Simulation summary

Crystal & Functional & Remark & Result \\
\hline
a-Si0.57H0.26N0.17 (2.243 g/cc) & r2SCAN+rVV10 & a learned potential made the glass; this method failed its lab check; its conductivities tend to be low & Allen-Feldman thermal conductivity (600 K) 0.712 W/(m K) \\
a-Ga0.36Sn0.24In0.2Zn0.2O1.52 & r2SCAN+rVV10 & a learned potential made the glass; this method failed its lab check; its conductivities tend to be low & Allen-Feldman thermal conductivity (100 K) 0.447 W/(m K); Allen-Feldman thermal conductivity (150 K) 0.587 W/(m K); Allen-Feldman thermal conductivity (200 K) 0.683 W/(m K); Allen-Feldman thermal conductivity (250 K) 0.749 W/(m K); Allen-Feldman thermal conductivity (400 K) 0.853 W/(m K); Allen-Feldman thermal conductivity (500 K) 0.884 W/(m K) \\
amorphous In67Si15Sn10Zn8 oxide & r2SCAN+rVV10 & a learned potential made the glass; this method failed its lab check; its conductivities tend to be low & Allen-Feldman thermal conductivity (600 K) 0.802 W/(m K) \\
a-SiOxNy (N/(N+O) = 0.48) & r2SCAN+rVV10 & a learned potential made the glass; this method failed its lab check; its conductivities tend to be low & Allen-Feldman thermal conductivity (100 K) 0.455 W/(m K); Allen-Feldman thermal conductivity (150 K) 0.707 W/(m K); Allen-Feldman thermal conductivity (200 K) 0.898 W/(m K); Allen-Feldman thermal conductivity (250 K) 1.04 W/(m K); Allen-Feldman thermal conductivity (400 K) 1.30 W/(m K); Allen-Feldman thermal conductivity (500 K) 1.40 W/(m K) \\
a-Zn0.78In0.14Sn0.08O1.15 & r2SCAN+rVV10 & a learned potential made the glass; this method failed its lab check; its conductivities tend to be low & Allen-Feldman thermal conductivity (100 K) 0.473 W/(m K); Allen-Feldman thermal conductivity (150 K) 0.600 W/(m K); Allen-Feldman thermal conductivity (200 K) 0.684 W/(m K); Allen-Feldman thermal conductivity (250 K) 0.741 W/(m K); Allen-Feldman thermal conductivity (400 K) 0.825 W/(m K); Allen-Feldman thermal conductivity (500 K) 0.850 W/(m K) \\
a-Ta0.64Mg0.36O1.96 & r2SCAN+rVV10 & a learned potential made the glass; this method failed its lab check; its conductivities tend to be low & Allen-Feldman thermal conductivity (100 K) 0.379 W/(m K); Allen-Feldman thermal conductivity (150 K) 0.530 W/(m K); Allen-Feldman thermal conductivity (200 K) 0.639 W/(m K); Allen-Feldman thermal conductivity (250 K) 0.718 W/(m K); Allen-Feldman thermal conductivity (400 K) 0.849 W/(m K); Allen-Feldman thermal conductivity (500 K) 0.892 W/(m K) \\
amorphous Al34Sn32In20Ga14 oxide & r2SCAN+rVV10 & a learned potential made the glass; this method failed its lab check; its conductivities tend to be low & Allen-Feldman thermal conductivity (600 K) 0.960 W/(m K) \\
a-Ge0.5Zn0.4Al0.1O1.55 & r2SCAN+rVV10 & a learned potential made the glass; this method failed its lab check; its conductivities tend to be low & Allen-Feldman thermal conductivity (100 K) 0.426 W/(m K); Allen-Feldman thermal conductivity (150 K) 0.556 W/(m K); Allen-Feldman thermal conductivity (200 K) 0.640 W/(m K); Allen-Feldman thermal conductivity (250 K) 0.698 W/(m K); Allen-Feldman thermal conductivity (400 K) 0.792 W/(m K); Allen-Feldman thermal conductivity (500 K) 0.822 W/(m K) \\
a-C0.45N0.26Si0.21H0.08 (2.887 g/cc) & r2SCAN+rVV10 & a learned potential made the glass; the alloy has partly unmixed; this method failed its lab check; its conductivities tend to be low & Allen-Feldman thermal conductivity (600 K) 1.95 W/(m K) \\
a-Si0.63Al0.27B0.1O1.815 & r2SCAN+rVV10 & a learned potential made the glass; this method failed its lab check; its conductivities tend to be low & Allen-Feldman thermal conductivity (100 K) 0.434 W/(m K); Allen-Feldman thermal conductivity (150 K) 0.613 W/(m K); Allen-Feldman thermal conductivity (200 K) 0.740 W/(m K); Allen-Feldman thermal conductivity (250 K) 0.832 W/(m K); Allen-Feldman thermal conductivity (400 K) 0.994 W/(m K); Allen-Feldman thermal conductivity (500 K) 1.05 W/(m K) \\
a-Ge46Te54 & r2SCAN+rVV10 & a learned potential made the glass; this method failed its lab check; its conductivities tend to be low & Allen-Feldman thermal conductivity (600 K) 0.181 W/(m K) \\
amorphous Ge46As17Te24Se13 & r2SCAN+rVV10 & a learned potential made the glass; this method failed its lab check; its conductivities tend to be low & Allen-Feldman thermal conductivity (600 K) 0.182 W/(m K) \\